| formula | symmetry | theory | result |
|---|---|---|---|
| Cu2SnSeS2 | Cc | r2SCAN+rVV10 | cell volume V 496.6 Å³; number of atoms in the cell 24 |
| HfZrNb2W2 | Pmma | DFT (LDA) | cell volume V 219.0 Å³; number of atoms in the cell 12 |
| ScMoI2Br4 | Pmma | r2SCAN+U+rVV10 | cell volume V 534.6 Å³; number of formula units Z 2 |
| GaAl5PAs5 | P3m1 | MS2 | cell volume V (12 atoms) 270.5 Å³ |
| TaNb4C5 (tantalum niobium carbide) | P-6m2 | DFT-PBEsol | cell volume V (10 atoms) 113.4 Å³; volume per atom 11.34 Å³ |
| CdMgS2 (cadmium magnesium sulfide) | P4/mmm | WC | cell volume V 75.93 Å³; number of atoms in the cell 4; volume per atom 18.98 Å³ |
| CuAgHgSiSe2Te2 | C2 | PET-OMat-S (machine-learned potential) | cell volume V 443.4 Å³; number of formula units Z 2; volume per atom 27.71 Å³ |
| NaYSe2 | R-3m | DFT-PBEsol | cell volume V (hexagonal axes, Z = 3) 299.1 Å³ |
| V3F14 | I4/m | r2SCAN+rVV10 | cell volume V 475.7 Å³; number of formula units Z 2 |
| TlVO3·H2O | P21 | DFT (r2SCAN) | cell volume V 212.6 Å³; number of formula units Z 2 |
| Ga3AlP2As2 | Pm | PET-OMAD-S (machine-learned potential) | cell volume V (8 atoms) 171.4 Å³ |
| Ba2TiO3(TeO3) | R3m | hybrid DFT (HSE06) | cell volume V (hexagonal axes, 30 atoms) 458.1 Å³ |
| CsTlO2 | R-3m | DFT (LDA) | cell volume V (hexagonal axes) 207.3 Å³; number of atoms in the cell 12; volume per atom 17.28 Å³ |
| Ag3SH2 | Immm | DFT-PBEsol | cell volume V 162.2 Å³; number of atoms in the cell 12 |
| Y-Zn-Sn-Bi compound Y2ZnSnBi | P63/mmc | DFT (r2SCAN) | cell volume V 530.4 Å³; number of formula units Z 4 |
| Ba2NiCl4I2 | I4/mmm | MACE-MPA-0 (machine-learned potential) | cell volume V (Z = 2) 634.7 Å³ |
| Ca2Au3As4 (calcium gold arsenide) | P4mm | DFT-PBEsol | cell volume V 186.4 Å³; number of atoms in the cell 9 |
| Co-Ru compound CoRu | P63/mmc | BLYP | cell volume V (Z = 2) 52.24 Å³; volume per atom 13.06 Å³ |
| Al3GaO6 | Cm | MACE-MPA-0+D3(BJ) (machine-learned potential) | cell volume V 194.5 Å³; number of formula units Z 2 |
| Nb3ZrBi2P2 (niobium zirconium bismuth phosphide) | P3m1 | DFT-PBEsol | cell volume V 157.6 Å³; number of formula units Z 1; volume per atom 19.70 Å³ |
| indium(II) sulfide | P-6m2 | CHGNet 0.3.0+D3(BJ) (machine-learned potential) | cell volume V 209.0 Å³; number of atoms in the cell 8 |
| MgCd7O8 (magnesium cadmium oxide) | R3m | SevenNet-l3i5+D3(BJ) (machine-learned potential) | cell volume V (hexagonal axes) 776.5 Å³; number of formula units Z 3; volume per atom 16.18 Å³ |
| Mg4TiIn | Amm2 | DFT (r2SCAN) | cell volume V 259.5 Å³; number of formula units Z 2 |
| CaSnAs2 (calcium tin arsenide) | I-42d | hybrid DFT (HSE06) | cell volume V (16 atoms) 482.0 Å³ |
| CdAu2F8 (cadmium gold fluoride) | C2/m | optB88-vdW | cell volume V (Z = 2) 330.4 Å³; volume per atom 15.02 Å³ |
| Ag3Sn5 | Pmmm | AM05 | cell volume V (Z = 1) 181.9 Å³ |
| half-Heusler MnNiSb | F-43m | DFT (r2SCAN) | cell volume V (Z = 4) 204.4 Å³ |
| Ba2HfBiO6 | R-3 | DFT-PBEsol | cell volume V (hexagonal axes, 30 atoms) 460.4 Å³ |
| Cs2ScInO4 (cesium scandium indium oxide) | P2/m | SevenNet-l3i5 (machine-learned potential) | cell volume V (Z = 1) 136.2 Å³ |
| InSb3SeTe5 | Pm | HSE06+D3(BJ) | cell volume V 292.2 Å³; number of formula units Z 1 |
| rock-salt LaS | Fm-3m | DFT-PBE | cell volume V (Z = 4) 204.8 Å³; volume per atom 25.60 Å³ |
| β-cristobalite silicon(IV) oxide | I-42d | DFT (r2SCAN) | cell volume V 180.4 Å³; number of formula units Z 4 |